When Co_i in GaNO2Zn2 (#36) is calculated with the study of a defect in HSE06 (with r²SCAN's lattice and size correction), the defect's deepest level by HSE06, from the nearer band edge is 0.73 eV.